We ran r²SCAN on Hf4Pd7Ga6 in Im-3m and found that its intraband plasma frequency is 2.62 eV, its Fermi velocity vF (rms) is 3.08 ×10⁵ m/s and its ρλ is 22.9 ×10⁻¹⁶ Ω m².